First-principles data

Within r2SCAN meta-GGA, SrMgTiPt2 [I-4m2] is found to have an ω_p of 2.76 eV, an rms band velocity at the Fermi level of 2.84 ×10⁵ m/s, a ρ·λ of 19.5 ×10⁻¹⁶ Ω m², a lowest plasma frequency ω_p of 2.35 eV, a max. plasma freq. of 2.94 eV and a resistivity × MFP along the best axis of 17.1 ×10⁻¹⁶ Ω m².